Simulation summary

## Cu4Y (No. 139)
r2SCAN results
absorption of a small sphere in water (400 to 700 nm): 26 μm²/μm³
absorption of a small sphere in water (700 to 1350 nm): 3.7 μm²/μm³